* tetragonal Al5CoRh4 (P4/mmm): r²SCAN volume per atom 12.9 Å3/atom